Calculated properties

Q: What does PBEsol give for Co13Ir3 (P4/mmm) (remark: doubtful: it relaxed to a cell whose proportions differ from the given one's by over 8%; another spin order may be lower)?
A: The total spin moment is 24.12 μB/formula unit.

Q: What does r²SCAN give for CdS4Y2 thiospinel?
A: The magnetic moment is 0.00 μB per formula unit.

Task: estimate the r²SCAN result for L12 triiron aluminide.
Answer: total magnetic moment 7.21 μB per formula unit

Q: What does r²SCAN give for tetragonal CrNPtV2 (P4/mmm, tetragonal)?
A: The total spin moment per formula unit is 0.02 μB.